{"compound": "In3Ga4P7", "space_group": "R3m, rhombohedral", "method": "DFT (PBEsol)", "cell volume (hexagonal axes) [Å³]": 938.1, "number of atoms in the cell": 42}
{"compound": "GdBiO4", "space_group": "I4_1/a, tetragonal", "method": "r2SCAN+rVV10", "conventional cell volume [Å³]": 322.6, "number of formula units Z": 4, "volume per atom [Å³]": 13.44}
{"compound": "CdMg5Te6", "space_group": "Cm, monoclinic", "method": "DFT (PBEsol)", "unit cell volume (24 atoms) [Å³]": 805.2, "volume per atom [Å³]": 33.55}
{"compound": "Bi5Fe2O12", "space_group": "C2/m, monoclinic", "method": "DFT (r2SCAN)", "conventional cell volume (Z = 2) [Å³]": 520.2}